Calculated properties

compound; symmetry; theory; result
Cu3Au-type TiZn3; -; DFT (LDA); cell volume V (Z = 1) 55.34 Å³
Ba4TlIn3Sb4; Cm; DFT (PBEsol); "unit cell volume 876.7 Å³; number of formula units Z 2"
CdTi2Mo; P4/mmm; PET-MAD-S 1.6 (machine-learned potential); unit cell volume (Z = 1) 68.74 Å³
ZrAuGa; F-43m; DFT (PBEsol); volume of the conventional unit cell (Z = 4) 241.1 Å³
Ba6Fe3Ge5Te5; R-3m; DFT (r2SCAN); volume of the conventional unit cell (hexagonal axes, 57 atoms) 1856 Å³
MgBeZn2S4; P3m1; LC-ωPBE; "unit cell volume 148.9 Å³; number of formula units Z 1; volume per atom 18.62 Å³"
TiRuAl2; P4/mmm; OFR2; "volume of the unit cell 58.69 Å³; number of atoms in the cell 4"
ordered Al0.5In0.5N; R-3m; DFT (PBEsol); "cell volume (hexagonal axes) 125.1 Å³; number of atoms in the cell 12"
SnS2; Fd-3m; DFT (r2SCAN); "volume of the conventional unit cell (Z = 16) 1138 Å³; volume per atom 23.71 Å³"
CaYCo2O6; Amm2; DFT (r2SCAN); "unit cell volume (Z = 2) 198.6 Å³; volume per atom 9.930 Å³"
TaIr12In3B2; R3m; DFT (r2SCAN); unit cell volume (hexagonal axes, Z = 3) 780.8 Å³
KGaTe2; I-42d; DFT (r2SCAN); "unit cell volume 582.6 Å³; number of atoms in the cell 16; volume per atom 36.41 Å³"
KSn3SbTe5; R-3m; r2SCAN+rVV10; cell volume (hexagonal axes, Z = 6) 1997 Å³
Ca5Ir2ICl; I4/mcm; DFT (r2SCAN); "unit cell volume (Z = 4) 988.2 Å³; volume per atom 27.45 Å³"
AcAuN; P21/c; r2SCAN+rVV10; "cell volume V 261.4 Å³; number of atoms in the cell 12"
CsCl-type MgPd; -; DFT (r2SCAN); "unit cell volume 31.40 Å³; number of atoms in the cell 2"